Simulation summary

orthorhombic Ba₄PtTi₂O₁₀ in Cmce, orthorhombic, Ti vacancy defect
functional: r2SCAN with HSE06 band edges
transition level above valence band (-3/-4): 1.73 eV
transition level below conduction band (-3/-4): 1.97 eV

triclinic Ba(AsF₆)F in P1̄, triclinic, interstitial F
functional: r2SCAN with HSE06 band edges
transition level above valence band (+1/0): 1.34 eV
transition level below conduction band (+1/0): 5.05 eV
transition level above valence band (0/-1): 2.20 eV
transition level below conduction band (0/-1): 4.19 eV

orthorhombic Ba₂Sn in Pnma, orthorhombic, interstitial Sn
functional: DD-RSH-CAM
remark: further charges may be stable
transition level above valence band (+1/0): 0.18 eV
transition level below conduction band (+1/0): 0.07 eV

ZrO2 in Pca21, In on Zr's site
functional: DFT-HSE06
remark: further charges may be stable
transition level above valence band (+1/-1): 0.91 eV
transition level below conduction band (+1/-1): 4.60 eV